DFT results

Compound; Space group; Method; Remark; Result
K2TeO3; P-3; r2SCANh; -; "calculated smallest direct band-gap energy E_g,dir 4.89 eV; ρ 3.51 g/cc; energy above the convex hull of competing phases -103 meV per atom"
anti-Th3P4-type La4Sb3; -; DFT (PBEsol); doubtful; near-Fermi-level density of states (DOS, window half-width ≈ 0.4 eV) 0.944 states/eV per atom